r²SCAN predicts that MoS2:Nb ([Nb] = 10^20.6 cm⁻³, growth temperature 900 °C, anion share 0.8) (remark: in holes, at the solubility limit) has a base-10 logarithm of the doping limit per cm³ of 20.75.